DFT results

Calculations on iron monoaluminide (Pm-3m) with r2SCAN meta-GGA yield a cell volume V (Z = 1) of 23.16 Å³.
With r²SCAN+rVV10, we obtain for NbRu5CuAl5 (I-4m2) a cell volume V of 325.8 Å³ and a number of formula units Z of 2.